hexagonal cesium magnesium tribromide [P63/mmc] was studied in r²SCAN+rVV10, where its net magnetization equals 0.00 μB per atom.
orthorhombic Ce2PuS6 [Immm] was studied in r2SCAN, where its net magnetization equals 0.00 μB per atom.
Within r2SCAN, orthorhombic V2Cr2GaSe8 (110) [Imm2] (thickness t = 15.1 Å) is found to have a net magnetization of 0.69 μB per atom.
NaLa2IrO6 [P21/c] was studied in r2SCAN, where its net magnetization equals 0.00 μB per atom.